First-principles data

| formula | space group | functional | remark | result |
|---|---|---|---|---|
| 2H-tin(IV) sulfide | P-3m1 | r2SCAN+rVV10 | - | unit cell volume (3 atoms) 69.11 Å³ |
| SrC2 (strontium dicarbide) | P-1 | PET-OMAD-S (machine-learned potential) | - | unit-cell volume 56.56 Å³; number of formula units Z 1 |
| AlB2 | P6/mmm | r2SCAN+rVV10 | - | cell volume (Z = 1) 25.32 Å³ |
| SnHf3S7Se | P3m1 | r2SCAN+D3(BJ) | - | conventional cell volume (Z = 1) 272.6 Å³ |
| TiZnCuCsS4 | P2 | HSEsol | - | unit cell volume (Z = 1) 222.4 Å³ |
| Au2NaKH6 | P4/nmm | r2SCAN meta-GGA | - | volume of the unit cell (20 atoms) 258.4 Å³ |
| Zr2MoN | Immm | mBEEF | - | volume of the conventional unit cell 132.4 Å³; number of formula units Z 2; volume per atom 16.55 Å³ |
| GaB2Sb3 | P3m1 | MACE-MPA-0 (machine-learned potential) | - | cell volume 129.2 Å³; number of atoms in the cell 6; volume per atom 21.54 Å³ |
| 19H-silicon carbide | - | PET-OMat-S+D3(BJ) (machine-learned potential) | - | cell volume 390.1 Å³; number of formula units Z 19 |
| Ca3BSbO3 | P6_3/mmc | r2SCAN+D4 | - | volume of the unit cell (Z = 2) 289.1 Å³ |
| Ru3HfTaTi | P3m1 | r2SCAN meta-GGA | - | unit cell volume (Z = 1) 93.94 Å³ |
| Zn2SiO4 (zinc silicate) | R-3 | vdW-DF2 | - | unit cell volume (hexagonal axes) 1686 Å³; number of formula units Z 18 |
| Mn4Ir3PtSn4 | P-43m | r2SCAN meta-GGA | not the ground state | volume of the unit cell (12 atoms) 234.3 Å³ |
| CuAu-ordered Ga2PAs | P-4m2 | DFT-LDA | - | unit cell volume 83.67 Å³; number of formula units Z 1; volume per atom 20.92 Å³ |
| NiNa2F4 | Cm | r2SCAN+rVV10 | - | cell volume V 175.8 Å³; number of atoms in the cell 14; volume per atom 12.56 Å³ |
| InAlZr8 | P4/m | PET-OMat-S (machine-learned potential) | - | conventional cell volume 222.5 Å³; number of formula units Z 1 |
| Sn3NiCo2 | C2/m | BEEF-vdW | - | unit cell volume 202.9 Å³; number of formula units Z 2 |
| GeSi5N8 | Pm | PET-OMat-S (machine-learned potential) | - | cell volume 153.2 Å³; number of formula units Z 1 |
| hcp titanium | - | PET-OMat-S (machine-learned potential) | - | cell volume (2 atoms) 34.66 Å³; volume per atom 17.33 Å³ |
| ZnKSbTe3 | P2_1/m | r2SCAN+rVV10 | - | unit-cell volume (12 atoms) 408.1 Å³ |
| HgCdSTe | R3m | GGA-PBEsol | - | volume of the unit cell (hexagonal axes) 354.5 Å³; number of formula units Z 3; volume per atom 29.54 Å³ |
| LaIn5Sr4 | P4/mmm | HSE06 hybrid DFT | - | conventional cell volume 331.5 Å³; number of formula units Z 1 |
| TiO2 (titania) | P3_221 | Buckingham (force field) | - | unit cell volume (Z = 3) 192.6 Å³; volume per atom 21.40 Å³ |
| Hf2Pb2N3F3 | Pmmm | SevenNet-l3i5 (machine-learned potential) | - | unit cell volume (Z = 1) 148.8 Å³; volume per atom 14.88 Å³ |
| NbYO2Se2 | P-4m2 | SevenNet-l3i5 (machine-learned potential) | doubtful: it relaxed to a cell whose proportions differ from the given one's by over 8% | conventional cell volume (Z = 1) 117.1 Å³ |
| IrCaSi3 | I4mm | PET-MAD-S 1.6 (machine-learned potential) | - | cell volume (10 atoms) 174.0 Å³ |
| PtTaS2Se2 | C2/m | PBE+D3(BJ) | - | cell volume 241.5 Å³; number of atoms in the cell 12 |
| Ir4MnGe6 | I-42m | GGA-PBEsol | not the ground state | cell volume 374.8 Å³; number of formula units Z 2; volume per atom 17.04 Å³ |
| alpha-quartz silicon dioxide | P3_221 | CHGNet 0.3.0+D3(BJ) (machine-learned potential) | - | unit-cell volume (Z = 3) 114.3 Å³ |
| Fe2LaSi | R3m | GGA-PBEsol | - | unit-cell volume (hexagonal axes) 208.3 Å³; number of formula units Z 3 |
| Sr3Al2O6 (tristrontium aluminate) | P2_1 | HSE06 hybrid DFT | - | volume of the unit cell 345.6 Å³; number of atoms in the cell 22 |
| AlCuCoTi | F-43m | r2SCAN meta-GGA | - | unit-cell volume 203.2 Å³; number of atoms in the cell 16 |